Calculated properties

[HSE (32% exact exchange) defect energies with charge neutrality] Si-doped AlGaN (90% Al, [Si] = 10^17.6 cm⁻³) grown at 1300 °C with Δμ(N) = −1.1 eV: log10 electron carrier concentration (cm^-3) = 17.01, log10 fixed negative charge concentration (cm⁻³) = 17.16, supersaturation of the n-type dopant = -0.0723 eV